First-principles data

Q: What does PBEsol give for Cu2GeTe3 (space group Imm2)?
A: The unit cell volume (Z = 2) is 314.0 Å³.